DFT results

Eu1 Ge3 Ni1 in I4mm, No. 107 by rSCAN (remark: other calculations of this phase find no net moment) -> net moment 6.77 μB per formula unit
Li2 S2 Sn1 in P-3m1, No. 164 by r2SCAN -> net moment 0.00 μB per formula unit
Co1 Fe2 Pd9 in P4/mmm, No. 123 by r2SCAN -> net moment 11.96 μB per formula unit
Al2 Mg5 Ti1 in C222, No. 21 by SCAN (remark: another spin order may be lower) -> net moment 2.17 μB per formula unit
AgBi15O8F32 in P1 by r2SCAN+rVV10 -> net moment 0.00 μB per formula unit
Ag1 Co4 Cu2 Ir1 in P3m1, No. 156 by PBEsol (remark: another spin order may be lower) -> net moment 7.76 μB per formula unit
Cu2 Sn1 Ta1 Te5 in P21/m, No. 11 by r2SCAN+rVV10 -> net moment 0.00 μB per formula unit
Co3 Ir2 Mn3 Zr2 in R-3m, No. 166 by r2SCAN -> net moment 14.56 μB per formula unit
Sr2CuMnO3S in P4/nmm by r2SCAN -> net moment 4.0 μB per formula unit
Ti2Ge3Si in C2221 by r2SCAN -> net moment 0.00 μB per formula unit
Eu2 P1 Pt2 Si1 in P-6m2, No. 187 by PBE -> net moment 0.00 μB per formula unit
Al1 Bi1 Ca1 O6 Ti1 in Pc, No. 7 by r2SCANh -> net moment 0.00 μB per formula unit
In1 N1 O4 in R-3, No. 148 by r2SCAN+rVV10 -> net moment 0.00 μB per formula unit
Ag3 Ga1 O5 Sn1 in P-1, No. 2 by r2SCAN+rVV10 -> net moment 0.00 μB per formula unit
As2 Cs2 Ni1 in Cmcm, No. 63 by r2SCAN+rVV10 -> net moment 0.00 μB per formula unit
orthorhombic VIr by revTPSS -> net moment 0.00 μB per formula unit
L12 MnZn3 in Pm-3m by r2SCAN -> net moment 0.00 μB per formula unit
S5 Si1 Sr2 Zn1 in P21/c, No. 14 by r2SCAN+rVV10 -> net moment 0.00 μB per formula unit
Ag1 Co1 in R-3m, No. 166 by r2SCAN (remark: another spin order may be lower) -> net moment 1.86 μB per formula unit
Np1 Os2 Si2 in I4/mmm, No. 139 by HISS -> net moment 3.85 μB per formula unit
Mo5 N3 V1 Zr2 in P4/mmm, No. 123 by r2SCAN -> net moment 0.00 μB per formula unit
C1b MnNiSb by r2SCAN -> net moment 4.06 μB per formula unit
Ag1 F3 Mn1 O1 in P21, No. 4 by r2SCAN (remark: another spin order may be lower) -> net moment 3.0 μB per formula unit
KNaTiO2(O2) in Cc by HSE06 -> net moment 0.00 μB per formula unit